Crystal, Symmetry, System, Functional, Remark, Result
Au1 Sr1 Te3 Y1, P2_1/m, -, r²SCAN with spin–orbit coupling, "The undoped crystal's own electrons and holes change the coefficient by 10 μV/K or more up to 10¹⁸ per cm³ at 600 K and up to 10¹⁹ at 900 K, and the second set's often at heavier doping and lower temperature too. Those values hang on the gap, and on giving electrons and holes the same relaxation time. r2SCAN usually makes a gap too narrow. HSE06 gives these bands a gap of 0.79 eV", intrinsic S at room temperature 13 μV/K; intrinsic S at 600 K -38 μV/K; intrinsic S at 900 K -63 μV/K
Sc4 Y1 Zn5, P4/mmm, -, r²SCAN, "metallic, and in good metals electrons carry most of the heat", B/G 1.66; longitudinal acoustic velocity 5.25 km/s; transverse acoustic velocity 3.04 km/s; average sound velocity 3.37 km/s; Debye temperature T_D 374 K; κ_min 0.88 W m-1 K-1
Co2 La6 Pd1(11-20) surface, P-31m, 3.5 Å thin film, HSE06, doubtful, N(E) within ~0.2 eV of E_F 0.945 states/eV per atom
Cl1 H1 S1 Sr1, C2/m, -, r²SCAN+rVV10 shifted to the HSE06 gap, -, long-wavelength limit of the optical refractive index n_∞ 1.72; high-frequency dielectric constant 2.97; index of refraction at 589 nm 1.75; static electronic birefringence 0.025; optical birefringence at 589 nm 0.030; Abbe value 33
trigonal MgI2(0001) on a hexagonal Sc2O2S(0001) substrate, -, -, r²SCAN+rVV10, -, interfacial work of separation 0.236 J/m^2; minimum atom–atom distance between film and substrate 3.36 Å; interfacial dipole energy -0.206 eV
Hg1 Mg2 S4 Zn1, I-42m, Mg vacancy, r²SCAN with HSE06 band edges, further charges may be stable, unpaired electron number in the q = +4 state 0.00; unpaired electron number in the q = +2 state 0.00; unpaired electron number in the q = 0 state 0.00; unpaired electron number in the q = -1 state 1; unpaired electron number in the q = -2 state 0.00
Al5 Hf1 Pd6, Immm, -, r²SCAN, -, atomic volume 15.0 Å^3/atom
Sr2CaP2, Ibam, "La on Sr's site, in the growth that favours it most", r²SCAN+rVV10 with HSE06 band edges, further charges may be stable, defect formation energy with E_F halfway between the VBM and CBM 0.54 eV
Ti1 Zn4 Zr1, F-43m, -, r²SCAN+D3(BJ), -, N(E) within ~0.4 eV of E_F 0.397 states/eV per atom; electron spin polarization in an energy window around E_F 2.49 %; maximum site-projected spin moment 1.468 Bohr magnetons
In5 La1 Pt2, Immm, -, r²SCAN, -, imaginary part of the dielectric constant due to interband transitions at 0.5 eV 32; imaginary part of the dielectric constant due to interband transitions at 0.75 eV 30; imaginary part of the dielectric constant due to interband transitions at 1 eV 33; imaginary part of the dielectric constant due to interband transitions at 1.25 eV 34; imaginary part of the dielectric constant due to interband transitions at 1.5 eV 33; imaginary part of the dielectric constant due to interband transitions at 2 eV 27
Co1 Fe1 Mg1 P2, I-4m2, -, r²SCAN, -, V_zz(Co) -3.84 ×10²¹ V/m²; EFG asymmetry parameter η at the Co site 0.00; unsigned quadrupole coupling constant (QCC) of Co 39.0 MHz; max. NQR freq. (Co) 8.35 MHz; V_zz(P) 2.39 ×10²¹ V/m²; EFG asymmetry parameter η at the P site 0.60
Eu6UO12, R-3, -, r²SCAN, -, effective mass of holes in the a–b plane 6.5 m_e; hole mass parallel to the c-axis 8.5 m_e